| compound | symmetry | theory | result |
|---|---|---|---|
| WMoPt3Al7 | P312 | DFT-r2SCAN | unit cell volume (12 atoms) 179.6 Å³; volume per atom 14.97 Å³ |
| In3IBrCl | P21/m | r²SCAN+rVV10 | unit cell volume 388.4 Å³; number of atoms in the cell 12 |
| Nb3Rh | Pm-3n | HSE12+SOC | volume of the conventional unit cell (8 atoms) 134.2 Å³; volume per atom 16.78 Å³ |
| LuAu3 | Pmmn | DFT-HSE06 | unit cell volume 153.8 Å³; number of atoms in the cell 8 |
| YSnSi | Cmcm | DFT-r2SCAN | volume of the conventional unit cell 279.5 Å³; number of formula units Z 4 |
| NbS | I41md | SCAN+rVV10 | conventional cell volume 123.4 Å³; number of atoms in the cell 8 |
| Mg2STe | P4/mmm | revTPSS | unit cell volume 88.98 Å³; number of formula units Z 1 |
| Be2SbN3 | Cmc21 | DFT-HSE06 | volume of the conventional unit cell (Z = 4) 230.0 Å³; volume per atom 9.584 Å³ |
| BaZnAsH | P4/nmm | DFT-r2SCAN | unit-cell volume 170.4 Å³; number of atoms in the cell 8 |
| Fe2Ni9Ge | P4/mmm | r²SCAN+rVV10 | volume of the unit cell 129.8 Å³; number of formula units Z 1 |
| Mo3Cd | Pm-3n | DFT-PBEsol | unit cell volume (Z = 2) 127.5 Å³ |
| GdNi5 | P6/mmm | DFT-r2SCAN | volume of the conventional unit cell 80.10 Å³; number of formula units Z 1 |